| formula | symmetry | theory | states at the Fermi level per eV per atom of its element (Pd 4d) | states at the Fermi level per eV per atom of its element (Ag 4d) | states at the Fermi level per eV per atom of its element (Au 5d) |
|---|---|---|---|---|---|
| AuAg8Pd2 | C2/m | DFT-r2SCAN | 0.29 | 0.043 | 0.055 |